CsKNbSeS₂ (No. 2) by r2SCAN+rVV10 shifted to the HSE06 gap => n(0) 2.13, electronic dielectric constant 4.56, RI at 589 nm 2.32, long-wavelength birefringence 0.243, birefringence Δn at 589 nm 0.304, absorption threshold for vertical transitions at α = 1 μm⁻¹ 2.06 eV
LiPtPb₄ (No. 140) by r2SCAN, from the Fermi surface => ⟨ω_p⟩ 4.66 eV